{"compound": "In2BeSe4", "space_group": "I-42m, tetragonal", "system": "300 K", "method": "r2SCAN+rVV10", "frequency below which heat is carried (50%) [cm-1]": 36, "frequency below which heat is carried (90%) [cm-1]": 66}
{"compound": "Cu2SrP4", "space_group": "Fddd, orthorhombic", "method": "r2SCAN", "resistivity times mean free path along worst axis [×10⁻¹⁶ Ω m²]": 96.6}
{"compound": "Ag2GeTe3", "space_group": "Imm2, orthorhombic", "method": "r2SCAN+rVV10", "shear modulus [GPa]": 13, "Young's modulus [GPa]": 35}
{"compound": "C11H16ClNO3", "space_group": "P-1, triclinic", "method": "HSE06", "calculated band gap [eV]": 3.01}